Formula	Space group	Functional	Remark	Result
Cr8B3C	C2, monoclinic	PBEsol	-	unit-cell volume 215.8 Å³; number of formula units Z 2
Lu6TeO12	R-3, rhombohedral	r2SCAN+D3(BJ)	-	unit-cell volume (hexagonal axes) 729.8 Å³; number of formula units Z 3
Tl3AsSe3	R3m, rhombohedral	PBEsol	-	unit-cell volume (hexagonal axes, 21 atoms) 584.8 Å³
HfMnCu2S4	Pm, monoclinic	r2SCAN+rVV10	-	unit-cell volume (8 atoms) 144.0 Å³; volume per atom 18.00 Å³
Cu3Au-type Ni3Sn	-	r2SCAN	-	unit-cell volume (4 atoms) 50.34 Å³
AuNbTa2	P4/mmm, tetragonal	MS1	-	unit-cell volume 69.69 Å³; number of atoms in the cell 4
VRb3F6	R-3m, rhombohedral	r2SCAN+U	-	unit-cell volume (hexagonal axes) 583.5 Å³; number of atoms in the cell 30
TiHfN2S	I4mm, tetragonal	LC-ωPBE+SOC	-	unit-cell volume (10 atoms) 179.4 Å³
Hf4S4TeSe3	P1, triclinic	PBE+D3(BJ)	doubtful: it relaxed to a cell whose proportions differ from the given one's by over 8%	unit-cell volume 285.1 Å³; number of formula units Z 1; volume per atom 23.76 Å³
C8H4Cl2N2	C2/c, monoclinic	r2SCAN+rVV10	-	unit-cell volume (Z = 4) 752.6 Å³; volume per atom 11.76 Å³
L12 AlZr3	-	MS2	-	unit-cell volume 82.96 Å³; number of formula units Z 1
ilmenite KSbO3	-	HSE06+D3	-	unit-cell volume (hexagonal axes) 446.1 Å³; number of atoms in the cell 30; volume per atom 14.87 Å³
Ga3AlP2Bi2	R3m, rhombohedral	r2SCAN	-	unit-cell volume (hexagonal axes) 621.4 Å³; number of formula units Z 3
AlAu5	P4/mmm, tetragonal	MS0	-	unit-cell volume 99.23 Å³; number of atoms in the cell 6; volume per atom 16.54 Å³
ZrPbO3	R-3, rhombohedral	PET-OMat-S (machine-learned potential)	-	unit-cell volume (hexagonal axes, Z = 6) 547.3 Å³; volume per atom 18.24 Å³
V5S8	C2/m	PBEsol	-	unit-cell volume (Z = 2) 403.1 Å³; volume per atom 15.50 Å³
RuCoSi4	R-3m	PET-OMat-S (machine-learned potential)	-	unit-cell volume (hexagonal axes, 18 atoms) 252.8 Å³
Al3Ru4Mo	P4/mmm, tetragonal	LDA	-	unit-cell volume (Z = 1) 106.4 Å³
AuMn	Pm-3m	PBE	not the ground state	unit-cell volume (2 atoms) 33.44 Å³
rock-salt YS	-	RPBE	-	unit-cell volume (Z = 4) 172.9 Å³; volume per atom 21.61 Å³
K3CoFeO5	P1	r2SCAN+U	-	unit-cell volume (20 atoms) 355.0 Å³
IrKS2	R-3m, rhombohedral	MACE-MPA-0 (machine-learned potential)	-	unit-cell volume (hexagonal axes, 12 atoms) 249.1 Å³
HgLaMg2P3	P63/mmc, hexagonal	r2SCAN	-	unit-cell volume (14 atoms) 337.3 Å³
MoFe3	Pm-3m	MS-B86bl	-	unit-cell volume (4 atoms) 46.57 Å³
HgZn5STe5	Cm, monoclinic	PET-OMat-S (machine-learned potential)	-	unit-cell volume 696.2 Å³; number of atoms in the cell 24
MnLiP	P4222, tetragonal	r2SCAN+rVV10	-	unit-cell volume 190.7 Å³; number of atoms in the cell 12
SnCd15Ge8Si8P32	P-4, tetragonal	r2SCANh	-	unit-cell volume 1402 Å³; number of atoms in the cell 64; volume per atom 21.91 Å³
Co3Rh3Ti2	P-4m2, tetragonal	PBE	-	unit-cell volume (Z = 1) 103.4 Å³
Nb2SnSe4	R-3m, rhombohedral	r2SCAN+rVV10	-	unit-cell volume (hexagonal axes, Z = 3) 477.3 Å³
AlIn3ScN5	Imm2, orthorhombic	PET-OMAD-S (machine-learned potential)	-	unit-cell volume 282.5 Å³; number of formula units Z 2
K2ZnSi	Cmcm	r2SCAN	-	unit-cell volume 488.3 Å³; number of formula units Z 4; volume per atom 30.52 Å³
AlInNSb	P3m1, trigonal	SevenNet-l3i5 (machine-learned potential)	-	unit-cell volume 89.90 Å³; number of atoms in the cell 4